Calculated properties

- Ba₂V₂O₅ [P4/mmm, #123]: DFT-r2SCAN unit cell volume 125.5 Å³, number of formula units Z 1, volume per atom 13.94 Å³
- khatyrkite (Al₂Cu): DFT-PBEsol cell volume (Z = 4) 174.6 Å³, volume per atom 14.55 Å³
- diamond cubic tin: WC volume of the conventional unit cell (8 atoms) 284.0 Å³
- LaYInGa [F4̄3m, #216]: DFT-r2SCAN unit cell volume (Z = 4) 430.1 Å³, volume per atom 26.88 Å³
- Fe₂SiN₃ [Cmc2₁, #36]: DFT-r2SCAN volume of the conventional unit cell (Z = 4) 254.4 Å³
- Cs₂NaTaTe₄ [I4̄2m, #121]: DFT-r2SCAN unit cell volume (Z = 2) 679.2 Å³
- WIr₂ [Cmcm, #63]: SevenNet-0 (machine-learned potential) unit cell volume 178.5 Å³, number of atoms in the cell 12
- RbNiO₆I [P312, #149]: PBEsol+U cell volume V (9 atoms) 136.9 Å³, volume per atom 15.21 Å³
- Ta₂Nb₃C₅ [C2/m, #12]: DFT-PBEsol unit cell volume 219.7 Å³, number of formula units Z 2
- hexagonal potassium bismuthide [P6₃/mmc, #194]: DFT (LDA) unit-cell volume 331.2 Å³, number of formula units Z 2
- Mg₃CdZn₂Se₆ [P3m1, #156]: DFT-PBEsol cell volume 308.5 Å³, number of atoms in the cell 12, volume per atom 25.70 Å³
- cubic aluminum antimonide: optB88-vdW volume of the conventional unit cell 240.0 Å³, number of atoms in the cell 8
- CsCl-type PdLi [Pm3̄m, #221]: DFT-PBEsol unit cell volume (2 atoms) 25.39 Å³
- CsAu₃O₂ [P3̄m1, #164]: vdW-DF-cx (remark: doubtful: it relaxed to a cell whose proportions differ from the given one's by over 8%) conventional cell volume 132.8 Å³, number of formula units Z 1, volume per atom 22.13 Å³
- HfZrC₂ [R3̄m, #166]: DFT-PBE unit cell volume (hexagonal axes) 153.8 Å³, number of formula units Z 3
- KNa₂YBr₆ [R3, #146]: PET-MAD-S 1.6 (machine-learned potential) volume of the unit cell (hexagonal axes, 30 atoms) 997.8 Å³